Calculated properties

Crystal; Symmetry; Case; Theory; Result
Hg₂GeTe₃Se; #81; -; r2SCAN; calculated direct band gap 0.39 eV
LiMgPO4; Pnma; electrons; HSE06 + spin-orbit coupling; "S (600 K, doping 1e+18 cm⁻³) -496 uV/K; S (600 K, doping 1e+19 cm⁻³) -300 uV/K; S (600 K, doping 1e+20 cm⁻³) -126 uV/K"
Au₂HgGeS₄; #121; -; PET-OMAD-S+D3(BJ) (machine-learned potential); average volume per atom 21.6 Å³/atom
LiMgScBr₆; #163; -; r²SCAN+rVV10; m_e* 5.60 m_e